According to DFT-r2SCAN, Ta4N5 (I4/m) (at 600 K) has a third-order anharmonic force in classically sampled thermal configurations as a percent of the harmonic force of 19, a four-phonon percentage of the total scattering rate of heat-carrying phonons of 14 and a coherences' conductivity κC as a percentage of total lattice thermal conductivity of 4.
At the r²SCAN+U level, TaCrBa2O6 (P63/mmc, No. 194) (at 600 K) shows a third-order anharmonic force in classically sampled thermal configurations as a percent of the harmonic force of 19, a four-phonon percentage of the total scattering rate of heat-carrying phonons of 8 and a coherences' conductivity κC as a percentage of total lattice thermal conductivity of 21.
At the DFT-r2SCAN level, Al2BiLaO6 (Imm2, No. 44) (at 300 K) shows a third-order anharmonic force in classically sampled thermal configurations as a percent of the harmonic force of 13, a four-phonon percentage of the total scattering rate of heat-carrying phonons of 11 and a coherences' conductivity κC as a percentage of total lattice thermal conductivity of 15.
At the DFT-r2SCAN level, magnesium zirconate (MgZrO3) (R-3, No. 148) (at 300 K) shows a third-order anharmonic force in classically sampled thermal configurations as a percent of the harmonic force of 14, a four-phonon percentage of the total scattering rate of heat-carrying phonons of 4 and a coherences' conductivity κC as a percentage of total lattice thermal conductivity of 5.
According to DFT-r2SCAN, CuMg2P2O8 (P-1, No. 2) (at 600 K) has a third-order anharmonic force in classically sampled thermal configurations as a percent of the harmonic force of 19, a four-phonon percentage of the total scattering rate of heat-carrying phonons of 11 and a coherences' conductivity κC as a percentage of total lattice thermal conductivity of 9.
At the r²SCAN+U level, ahlfeldite (NiSeO3·2H2O) (at 300 K) shows a third-order anharmonic force in classically sampled thermal configurations as a percent of the harmonic force of 18.
According to DFT-r2SCAN, V4MnSe8 (F-43m, No. 216) (at 300 K) has a third-order anharmonic force in classically sampled thermal configurations as a percent of the harmonic force of 17, a four-phonon percentage of the total scattering rate of heat-carrying phonons of 3 and a coherences' conductivity κC as a percentage of total lattice thermal conductivity of 2.
According to DFT-r2SCAN, TbLiO2 (Pnma, No. 62) (at 300 K) has a third-order anharmonic force in classically sampled thermal configurations as a percent of the harmonic force of 18, a four-phonon percentage of the total scattering rate of heat-carrying phonons of 9 and a coherences' conductivity κC as a percentage of total lattice thermal conductivity of 7.
At the DFT-r2SCAN level, monoclinic bismuth oxide (at 300 K) shows a third-order anharmonic force in classically sampled thermal configurations as a percent of the harmonic force of 17, a four-phonon percentage of the total scattering rate of heat-carrying phonons of 11 and a coherences' conductivity κC as a percentage of total lattice thermal conductivity of 21.
At the DFT-r2SCAN level, In3Co (P42/mnm, No. 136) (at 600 K) shows a third-order anharmonic force in classically sampled thermal configurations as a percent of the harmonic force of 27, a four-phonon percentage of the total scattering rate of heat-carrying phonons of 20 and a coherences' conductivity κC as a percentage of total lattice thermal conductivity of 26.
At the DFT-r2SCAN level, BeSeO3·H2O (P212121, No. 19) (at 300 K) shows a third-order anharmonic force in classically sampled thermal configurations as a percent of the harmonic force of 16.
At the DFT-r2SCAN level, calcium magnesium nitride (CaMg2N2) (P-3m1, No. 164) (at 300 K) shows a third-order anharmonic force in classically sampled thermal configurations as a percent of the harmonic force of 15, a four-phonon percentage of the total scattering rate of heat-carrying phonons of 7 and a coherences' conductivity κC as a percentage of total lattice thermal conductivity of 2.
At the r²SCAN+rVV10 level, lead metavanadate (PbV2O6) (C2/m, No. 12) (at 300 K) shows a third-order anharmonic force in classically sampled thermal configurations as a percent of the harmonic force of 15, a four-phonon percentage of the total scattering rate of heat-carrying phonons of 15 and a coherences' conductivity κC as a percentage of total lattice thermal conductivity of 18.
At the DFT-r2SCAN level, Cu2MnGaSe4 (I-42m) (at 300 K) shows a third-order anharmonic force in classically sampled thermal configurations as a percent of the harmonic force of 24, a four-phonon percentage of the total scattering rate of heat-carrying phonons of 16 and a coherences' conductivity κC as a percentage of total lattice thermal conductivity of 2.
At the DFT-r2SCAN level, NaGeSbO5 (C2/c, No. 15) (at 300 K) shows a third-order anharmonic force in classically sampled thermal configurations as a percent of the harmonic force of 15, a four-phonon percentage of the total scattering rate of heat-carrying phonons of 21 and a coherences' conductivity κC as a percentage of total lattice thermal conductivity of 12.
According to r²SCAN+U, Ba2CrNbO6 (P63/mmc) (at 300 K) has a third-order anharmonic force in classically sampled thermal configurations as a percent of the harmonic force of 14, a four-phonon percentage of the total scattering rate of heat-carrying phonons of 4 and a coherences' conductivity κC as a percentage of total lattice thermal conductivity of 10.
According to DFT-r2SCAN, RuNa3O4 (C2/m, No. 12) (at 300 K) has a third-order anharmonic force in classically sampled thermal configurations as a percent of the harmonic force of 18, a four-phonon percentage of the total scattering rate of heat-carrying phonons of 16 and a coherences' conductivity κC as a percentage of total lattice thermal conductivity of 23.
At the DFT-r2SCAN level, neodymium heptatantalate (NdTa7O19) (P-6c2, No. 188) (at 300 K) shows a third-order anharmonic force in classically sampled thermal configurations as a percent of the harmonic force of 12 and a coherences' conductivity κC as a percentage of total lattice thermal conductivity of 36.
According to DFT-r2SCAN, AlNiY3S7 (P63, No. 173) (at 600 K) has a third-order anharmonic force in classically sampled thermal configurations as a percent of the harmonic force of 25, a four-phonon percentage of the total scattering rate of heat-carrying phonons of 7 and a coherences' conductivity κC as a percentage of total lattice thermal conductivity of 29.
According to DFT-r2SCAN, AlSc2YS6 (R3, No. 146) (at 300 K) has a third-order anharmonic force in classically sampled thermal configurations as a percent of the harmonic force of 18, a four-phonon percentage of the total scattering rate of heat-carrying phonons of 4 and a coherences' conductivity κC as a percentage of total lattice thermal conductivity of 9.
At the DFT-r2SCAN level, SnCu3 (Cmcm, No. 63) (at 300 K) shows a third-order anharmonic force in classically sampled thermal configurations as a percent of the harmonic force of 24 and a four-phonon percentage of the total scattering rate of heat-carrying phonons of 14.
At the DFT-r2SCAN level, BaGaAsO (P63mc) (at 600 K) shows a third-order anharmonic force in classically sampled thermal configurations as a percent of the harmonic force of 29, a four-phonon percentage of the total scattering rate of heat-carrying phonons of 14 and a coherences' conductivity κC as a percentage of total lattice thermal conductivity of 3.
According to DFT-r2SCAN, YSi3N5 (P212121, No. 19) (at 300 K) has a third-order anharmonic force in classically sampled thermal configurations as a percent of the harmonic force of 11, a four-phonon percentage of the total scattering rate of heat-carrying phonons of 13 and a coherences' conductivity κC as a percentage of total lattice thermal conductivity of 13.
According to DFT-r2SCAN, MgBi2O4 (C2/m, No. 12) (at 300 K) has a third-order anharmonic force in classically sampled thermal configurations as a percent of the harmonic force of 16, a four-phonon percentage of the total scattering rate of heat-carrying phonons of 11 and a coherences' conductivity κC as a percentage of total lattice thermal conductivity of 8.